DFT results

Au$_3$Ga$_2$Al (Pmmn, no. 59) by r2SCAN → mean atoms-in-molecules (AIM) basin volume for Au 23.3 Å3, mean atoms-in-molecules (AIM) basin volume for Ga 13.5 Å3, mean atoms-in-molecules (AIM) basin volume for Al 7.1 Å3
YTaCo (P4/nmm, no. 129) by r2SCAN → mean atoms-in-molecules (AIM) basin volume for Y 17.7 Å3, mean atoms-in-molecules (AIM) basin volume for Ta 18.1 Å3, mean atoms-in-molecules (AIM) basin volume for Co 23.6 Å3